Hf2GeSi3 (space group C2, monoclinic) / SevenNet-0 (machine-learned potential) / frequency of the lowest Γ-point optical mode (negative values denote imaginary frequencies): 77.81 cm⁻¹